At the DFT-r2SCAN level, Rh₃AuZn₄ in Pmmm, #47 shows an unscreened Drude plasma frequency ħω_p of 5.23 eV, a minimum unscreened plasma energy over polarizations of 5.03 eV, a plasmonic quality factor −ε1/ε2 at 633 nm of 0.12, a solar absorptivity of the opaque material of 40 %, a visible transmittance T_vis at a film thickness of 10 nm of 24 % and a mean imaginary part of the interband dielectric function from 800 to 2500 nm of 26. According to DFT-r2SCAN, YScNi₂Ga₂ in P3̄m1, #164 has an unscreened Drude plasma frequency ħω_p of 4.45 eV, a lowest plasmon excitation energy of 14.02 eV, a plasmonic quality factor −ε1/ε2 at 633 nm of 0.51, a solar absorptivity of the opaque material of 41 %, a visible transmittance T_vis at a film thickness of 10 nm of 38 % and an energy width ΔE of the hyperbolic window of 0.00 eV. According to DFT-r2SCAN, VMn₃Co₄ in I4/mmm, #139 has an unscreened Drude plasma frequency ħω_p of 2.46 eV, a minimum unscreened plasma energy over polarizations of 1.98 eV, a lowest plasmon excitation energy of 15.70 eV, a solar absorptivity of the opaque material of 40 %, a visible transmittance T_vis at a film thickness of 10 nm of 15 % and an energy width ΔE of the hyperbolic window of 0.00 eV. According to DFT-r2SCAN, Sr₃Pd₂Sn₄ in C2/m, #12 has an unscreened Drude plasma frequency ħω_p of 2.35 eV, a minimum unscreened plasma energy over polarizations of 2.02 eV, a lowest plasmon excitation energy of 11.99 eV, a solar absorptivity of the opaque material of 48 %, a visible transmittance T_vis at a film thickness of 10 nm of 21 % and an energy width ΔE of the hyperbolic window of 0.00 eV. According to DFT-r2SCAN, SmRu₄Sn₆ in I4̄2m, #121 has an unscreened Drude plasma frequency ħω_p of 1.47 eV, a minimum unscreened plasma energy over polarizations of 1.36 eV, a lowest plasmon excitation energy of 15.53 eV, a solar absorptivity of the opaque material of 53 %, a visible transmittance T_vis at a film thickness of 10 nm of 24 % and an energy width ΔE of the hyperbolic window of 0.00 eV. According to DFT-r2SCAN, SmMg₂Cu₉ in P6₃/mmc, #194 has an unscreened Drude plasma frequency ħω_p of 4.15 eV, a minimum unscreened plasma energy over polarizations of 3.40 eV, a lowest plasmon excitation energy of 9.51 eV, a plasmonic quality factor −ε1/ε2 at 633 nm of 1.5, a solar absorptivity of the opaque material of 23 % and a visible transmittance T_vis at a film thickness of 10 nm of 38 %. According to DFT-r2SCAN, Zr₅Ge₃ in P6₃/mcm, #193 has an unscreened Drude plasma frequency ħω_p of 2.81 eV, a minimum unscreened plasma energy over polarizations of 2.38 eV, a lowest plasmon excitation energy of 17.80 eV, a solar absorptivity of the opaque material of 48 %, a visible transmittance T_vis at a film thickness of 10 nm of 24 % and an energy width ΔE of the hyperbolic window of 0.00 eV. According to DFT-r2SCAN, BaTi₂As₂ in I4/mmm, #139 has an unscreened Drude plasma frequency ħω_p of 2.84 eV, a lowest plasmon excitation energy of 13.32 eV, a solar absorptivity of the opaque material of 63 %, a visible transmittance T_vis at a film thickness of 10 nm of 45 % and a mean imaginary part of the interband dielectric function from 800 to 2500 nm of 9.2. According to DFT-r2SCAN, Sc₄Pt₅Cu in P4/mmm, #123 has an unscreened Drude plasma frequency ħω_p of 5.55 eV, a minimum unscreened plasma energy over polarizations of 3.19 eV, a lowest plasmon excitation energy of 11.78 eV, a plasmonic quality factor −ε1/ε2 at 633 nm of 0.20, a solar absorptivity of the opaque material of 41 % and a visible transmittance T_vis at a film thickness of 10 nm of 37 %. According to DFT-r2SCAN, V₆IrAl in Pm3̄, #200 has an unscreened Drude plasma frequency ħω_p of 3.01 eV, a lowest plasmon excitation energy of 17.54 eV, a plasmonic quality factor −ε1/ε2 at 633 nm of 0.14, a solar absorptivity of the opaque material of 34 %, a visible transmittance T_vis at a film thickness of 10 nm of 13 % and a mean imaginary part of the interband dielectric function from 800 to 2500 nm of 64. At the DFT-r2SCAN level, Sr₃In₃Al₂ in C2/m, #12 shows an unscreened Drude plasma frequency ħω_p of 3.46 eV, a minimum unscreened plasma energy over polarizations of 3.02 eV, a lowest plasmon excitation energy of 10.52 eV, a plasmonic quality factor −ε1/ε2 at 633 nm of 0.21, a solar absorptivity of the opaque material of 39 % and a visible transmittance T_vis at a film thickness of 10 nm of 27 %. According to DFT-r2SCAN, YZrGa3 in Cmcm has an unscreened Drude plasma frequency ħω_p of 3.34 eV, a minimum unscreened plasma energy over polarizations of 1.96 eV, a lowest plasmon excitation energy of 14.57 eV, a solar absorptivity of the opaque material of 49 %, a visible transmittance T_vis at a film thickness of 10 nm of 30 % and an energy width ΔE of the hyperbolic window of 0.00 eV. At the DFT-r2SCAN level, TiPdP in P-62m shows an unscreened Drude plasma frequency ħω_p of 2.38 eV, a minimum unscreened plasma energy over polarizations of 1.96 eV, a lowest plasmon excitation energy of 18.41 eV, a solar absorptivity of the opaque material of 49 %, a visible transmittance T_vis at a film thickness of 10 nm of 22 % and an energy width ΔE of the hyperbolic window of 0.00 eV. According to DFT-r2SCAN, YAgAu4Al2 in R-3m has an unscreened Drude plasma frequency ħω_p of 5.82 eV, a minimum unscreened plasma energy over polarizations of 4.31 eV, a lowest plasmon excitation energy of 12.36 eV, a plasmonic quality factor −ε1/ε2 at 633 nm of 1.2, a solar absorptivity of the opaque material of 28 % and a visible transmittance T_vis at a film thickness of 10 nm of 35 %. At the DFT-r2SCAN level, Ti₆MnAs₂ in P6̄2m, #189 shows an unscreened Drude plasma frequency ħω_p of 2.49 eV, a minimum unscreened plasma energy over polarizations of 1.69 eV, a lowest plasmon excitation energy of 18.43 eV, a plasmonic quality factor −ε1/ε2 at 633 nm of 0.11, a solar absorptivity of the opaque material of 42 % and a visible transmittance T_vis at a film thickness of 10 nm of 24 %. According to DFT-r2SCAN, Sc₄Pt₃Cu in Pm, #6 has an unscreened Drude plasma frequency ħω_p of 3.37 eV, a minimum unscreened plasma energy over polarizations of 2.58 eV, a lowest plasmon excitation energy of 12.00 eV, a solar absorptivity of the opaque material of 43 %, a visible transmittance T_vis at a film thickness of 10 nm of 31 % and an energy width ΔE of the hyperbolic window of 0.00 eV. According to DFT-r2SCAN, CaY₂Ag₆ in P6/mmm, #191 has an unscreened Drude plasma frequency ħω_p of 4.53 eV, a minimum unscreened plasma energy over polarizations of 3.52 eV, a lowest plasmon excitation energy of 9.72 eV, a plasmonic quality factor −ε1/ε2 at 633 nm of 1.2, a solar absorptivity of the opaque material of 29 % and a visible transmittance T_vis at a film thickness of 10 nm of 42 %. According to DFT-r2SCAN, Y₂MgCBi in P4/mmm, #123 has an unscreened Drude plasma frequency ħω_p of 3.56 eV, a minimum unscreened plasma energy over polarizations of 3.39 eV, a lowest plasmon excitation energy of 11.95 eV, a solar absorptivity of the opaque material of 57 %, a visible transmittance T_vis at a film thickness of 10 nm of 34 % and an energy width ΔE of the hyperbolic window of 0.00 eV. According to DFT-r2SCAN, ScHfNb in P4/nmm, #129 has an unscreened Drude plasma frequency ħω_p of 4.05 eV, a minimum unscreened plasma energy over polarizations of 1.97 eV, a lowest plasmon excitation energy of 12.73 eV, a plasmonic quality factor −ε1/ε2 at 633 nm of 0.30, a solar absorptivity of the opaque material of 39 % and a visible transmittance T_vis at a film thickness of 10 nm of 31 %. At the DFT-r2SCAN level, CaPdAgAu in I4̄m2, #119 shows an unscreened Drude plasma frequency ħω_p of 5.50 eV, a minimum unscreened plasma energy over polarizations of 5.39 eV, a lowest plasmon excitation energy of 9.08 eV, a plasmonic quality factor −ε1/ε2 at 633 nm of 0.56, a solar absorptivity of the opaque material of 39 % and a visible transmittance T_vis at a film thickness of 10 nm of 40 %. At the DFT-r2SCAN level, BaPtGe in P2₁3, #198 shows an unscreened Drude plasma frequency ħω_p of 2.43 eV, a lowest plasmon excitation energy of 10.74 eV, a solar absorptivity of the opaque material of 53 %, a visible transmittance T_vis at a film thickness of 10 nm of 31 % and a mean imaginary part of the interband dielectric function from 800 to 2500 nm of 21. According to DFT-r2SCAN, Sr₂Ru₂P₂N in C2/m, #12 has an unscreened Drude plasma frequency ħω_p of 3.19 eV, a minimum unscreened plasma energy over polarizations of 1.86 eV, a lowest plasmon excitation energy of 15.64 eV, a solar absorptivity of the opaque material of 52 %, a visible transmittance T_vis at a film thickness of 10 nm of 37 % and an energy width ΔE of the hyperbolic window of 0.00 eV. According to DFT-r2SCAN, V₆AlSn in Pm3̄, #200 has an unscreened Drude plasma frequency ħω_p of 2.00 eV, a lowest plasmon excitation energy of 18.63 eV, a solar absorptivity of the opaque material of 42 %, a visible transmittance T_vis at a film thickness of 10 nm of 16 % and a mean imaginary part of the interband dielectric function from 800 to 2500 nm of 42. According to DFT-r2SCAN, Sc₆Au₅In in Immm, #71 has an unscreened Drude plasma frequency ħω_p of 4.11 eV, a minimum unscreened plasma energy over polarizations of 3.94 eV, a lowest plasmon excitation energy of 12.05 eV, a plasmonic quality factor −ε1/ε2 at 633 nm of 0.06, a solar absorptivity of the opaque material of 45 % and a visible transmittance T_vis at a film thickness of 10 nm of 46 %.